Simulation summary

1. ZrTiGeSi3 (C2), (100) surface: r2SCAN (remark: on (100), next to Si, Ti and Zr, at a higher saddle than the lowest, with the bond at 1.90 Å) r2SCAN transition-state energy for N<sub>2</sub> dissociation 0.07 eV